DFT results

Compound; Symmetry; Theory; Result; observed
triclinic Al6As4O15; P-1, No. 2; r2SCAN meta-GGA; "modulus of elasticity in shear 39 GPa; Young's modulus 100 GPa"; -
calcium metasilicate-walstromite; -; r2SCAN meta-GGA; "modulus of elasticity in shear 43.0 GPa; Young's modulus 110 GPa; ν 0.28; theoretical density 3.08 g/cm3; hydrostatic bulk modulus 79.8 GPa; universal anisotropy index A^U 1.1"; "density 2.909 g/cm³ (wollastonite, at STP); CaSiO3 (perovskite, Pm-3m): bulk modulus 246 GPa (third-order Birch-Murnaghan fit, X-ray diffraction compression)"
monoclinic PdSnSe4; P2/m, No. 10; r²SCAN+rVV10; "modulus of elasticity in shear 21.2 GPa; Young's modulus 53.9 GPa; ν 0.27; theoretical density 6.48 g/cm3; hydrostatic bulk modulus 26.8 GPa; universal anisotropy index A^U 5.4"; -
cementite-type tricobalt carbide; -; r2SCAN meta-GGA; "modulus of elasticity in shear 72 GPa; Young's modulus 198 GPa"; -
trigonal BaSr(SO4)2; P-3m1, No. 164; r2SCAN meta-GGA; "modulus of elasticity in shear 21.2 GPa; Young's modulus 56.1 GPa; ν 0.32; theoretical density 3.40 g/cm3; hydrostatic bulk modulus 52.9 GPa; universal anisotropy index A^U 2.0"; -
orthorhombic RbAgHfSe3; Cmcm, No. 63; r²SCAN+rVV10; "modulus of elasticity in shear 24 GPa; Young's modulus 60 GPa"; -
Li8La7Ge10; Cmmm; r2SCAN meta-GGA; "modulus of elasticity in shear 44.4 GPa; Young's modulus 107 GPa; ν 0.20; theoretical density 5.38 g/cm3; hydrostatic bulk modulus 59.4 GPa; universal anisotropy index A^U 0.33"; -
rhombohedral Tm2Fe17C3; R-3m, No. 166; r2SCAN meta-GGA; "modulus of elasticity in shear 82 GPa; Young's modulus 210 GPa"; -
tetragonal Y4Ag; I4/mmm, No. 139; r2SCAN meta-GGA; "modulus of elasticity in shear 26.3 GPa; Young's modulus 66.3 GPa; ν 0.26; theoretical density 5.18 g/cm3; hydrostatic bulk modulus 46.2 GPa; universal anisotropy index A^U 0.67"; -
tetragonal AgCu2SiS4; I-42m, No. 121; r2SCAN meta-GGA; "modulus of elasticity in shear 23.3 GPa; Young's modulus 63.6 GPa; ν 0.37; theoretical density 4.35 g/cm3; hydrostatic bulk modulus 79.0 GPa; universal anisotropy index A^U 1.1"; -
cubic RhTeS; P2_13, No. 198; r2SCAN meta-GGA; "modulus of elasticity in shear 53.5 GPa; Young's modulus 138 GPa; ν 0.29; theoretical density 7.55 g/cm3; hydrostatic bulk modulus 111 GPa; universal anisotropy index A^U 0.27"; -
brannerite-type magnesium metavanadate; -; r2SCAN meta-GGA; "modulus of elasticity in shear 39 GPa; Young's modulus 96 GPa"; -
rhombohedral HgAsP; R3m, No. 160; r²SCAN+rVV10; "modulus of elasticity in shear 15.6 GPa; Young's modulus 39.8 GPa; ν 0.28; theoretical density 6.87 g/cm3; hydrostatic bulk modulus 24.3 GPa; universal anisotropy index A^U 7.5"; -
triclinic C10H24Cl4CuN4S2; P-1, No. 2; r²SCAN+rVV10; "modulus of elasticity in shear 7.9 GPa; Young's modulus 20.5 GPa; ν 0.30; theoretical density 1.71 g/cm3; hydrostatic bulk modulus 13.9 GPa; universal anisotropy index A^U 9.2"; -
triclinic Nb2F13; P-1, No. 2; r²SCAN+rVV10; "modulus of elasticity in shear 7.5 GPa; Young's modulus 18.8 GPa; ν 0.26; theoretical density 3.56 g/cm3; hydrostatic bulk modulus 12.5 GPa; universal anisotropy index A^U 2.3"; -
monoclinic CuTe2I; P2_1/c, No. 14; r²SCAN+rVV10; "modulus of elasticity in shear 11.6 GPa; Young's modulus 29.3 GPa; ν 0.26; theoretical density 5.90 g/cm3; hydrostatic bulk modulus 17.9 GPa; universal anisotropy index A^U 2.7"; -
cubic PdSn4Te4; P-43m, No. 215; r²SCAN+rVV10; "modulus of elasticity in shear 13 GPa; Young's modulus 35 GPa"; -
Pt2Si; I4/mmm; r²SCAN+rVV10; "modulus of elasticity in shear 78 GPa; Young's modulus 211 GPa"; -
cubic LuZrPd6; Fm-3m, No. 225; r2SCAN meta-GGA; "modulus of elasticity in shear 81 GPa; Young's modulus 209 GPa"; -
monoclinic Ba3Mg2Au4; C2/m, No. 12; r2SCAN meta-GGA; "modulus of elasticity in shear 11.5 GPa; Young's modulus 31.1 GPa; ν 0.36; theoretical density 7.87 g/cm3; hydrostatic bulk modulus 34.1 GPa; universal anisotropy index A^U 2.3"; -
cubic Sc4RhIn12; Im-3m, No. 229; r2SCAN meta-GGA; "modulus of elasticity in shear 31.3 GPa; Young's modulus 82.2 GPa; ν 0.31; theoretical density 7.19 g/cm3; hydrostatic bulk modulus 72.6 GPa; universal anisotropy index A^U 0.09"; -
rhombohedral Tl2BaO2; R-3m, No. 166; r2SCAN meta-GGA; "modulus of elasticity in shear 11 GPa; Young's modulus 30 GPa"; -
Fe4Zn; Fmmm; r2SCAN meta-GGA; "modulus of elasticity in shear 62 GPa; Young's modulus 164 GPa"; -
cubic CaMg3; Fm-3m, No. 225; r2SCAN meta-GGA; "modulus of elasticity in shear 19.2 GPa; Young's modulus 48.1 GPa; ν 0.25; theoretical density 1.81 g/cm3; hydrostatic bulk modulus 32.3 GPa; universal anisotropy index A^U 2.4"; -